First-principles data

crystal & space group & case & method & remark & result \\
\hline
Li3CeU2Se6 & C2/m & - & r2SCAN & - & conduction-band density-of-states effective mass 1.1 m₀; conduction-band effective DOS at 300 K 3e+19 cm^-3; E(next same-spin CB) − E(lowest CB) 0.23 eV; mh* 1.2 m₀; m*_DOS,h 5.6 m₀; effective valence band density of states (300 K) 3.4e+20 cm^-3 \\
CuTiB & P-3m1, trigonal & - & MACE-MPA-0 (machine-learned potential) & - & bulk elastic modulus 142 GPa \\
CdSnSbP & I212121 & - & r2SCAN+rVV10 & - & Pugh ratio (K/G) 2.26; longitudinal speed of sound 3.96 km s⁻¹; transverse speed of sound 2.09 km s⁻¹; average sound velocity 2.34 km s⁻¹; Debye temperature 225 K; minimum lattice contribution to the thermal conductivity 0.47 W m-1 K-1 \\
FeBa3O4 & R-3c, rhombohedral & Ga-on-Fe substitution, 1 out of 4 & PBEsol+SOC & doubtful & total magnetic moment per cell 10.99 Bohr magnetons \\